Simulation summary

Ag1 As1 O4 Sr1 (space group Cmcm) | HSE06 | lowest optical phonon frequency at Γ (imaginary shown as negative): 36.60 cm-1
AuTlBr4 (space group C2/m) | r2SCAN+rVV10 | lowest optical phonon frequency at Γ (imaginary shown as negative): 37.59 cm-1
Ag2 K2 S4 Th1 (space group C2/m) | r2SCAN | lowest optical phonon frequency at Γ (imaginary shown as negative): 56.99 cm-1 | relative permittivity εr (electronic contribution, averaged over directions): 4.957 | long-wavelength refractive index n∞ averaged over polarisation directions: 2.226
As2 Ga5 N3 (space group R3m), +2% equibiaxial strain in (10-10), other strain components zero | r2SCAN | lowest optical phonon frequency at Γ (imaginary shown as negative): 52.99 cm-1
Ga1 Rh2 Ti1 (space group I4/mmm) | HISS | lowest optical phonon frequency at Γ (imaginary shown as negative): 152.2 cm-1
Cu2 Ni1 (space group I4/mmm) | PET-OMAD-S (machine-learned potential) | lowest optical phonon frequency at Γ (imaginary shown as negative): 156.9 cm-1
Fe1 Si2 (space group Fm-3m), -0.5% equibiaxial strain in (111) | HSE06 | lowest optical phonon frequency at Γ (imaginary shown as negative): 280.1 cm-1
Ag1 Cs1 O2 (space group C2/c), same cell size and shape as RbAgO2 | r2SCAN | lowest optical phonon frequency at Γ (imaginary shown as negative): 49.66 cm-1 | relative permittivity εr (electronic contribution, averaged over directions): 4.015 | long-wavelength refractive index n∞ averaged over polarisation directions: 2.004
Cr2 O1 (space group P-3m1) | r2SCAN (remark: not the ground state; doubtful) | lowest optical phonon frequency at Γ (imaginary shown as negative): -61.57 cm-1
CaIrO3-type MgGeO3, +1.5% strain applied along the [010] axis | r2SCAN | lowest optical phonon frequency at Γ (imaginary shown as negative): 121.5 cm-1 | relative permittivity εr (electronic contribution, averaged over directions): 3.654 | long-wavelength refractive index n∞ averaged over polarisation directions: 1.912; vs experiment: unstrained MgGeO3 (phase not stated): refractive index 1.759 (at 589 nm, greatest principal value)
ZnGaAl (space group F-43m) | r2SCAN | lowest optical phonon frequency at Γ (imaginary shown as negative): 162.2 cm-1 | electron-phonon coupling constant λ: 0.565 | conduction-electron mean free path at 300 K: 10.84 nm
ordered Ga0.75Al0.25As0.5Sb0.5 (space group Pmm2), -0.8% equibiaxial strain in (100) | PBEsol | lowest optical phonon frequency at Γ (imaginary shown as negative): 48.99 cm-1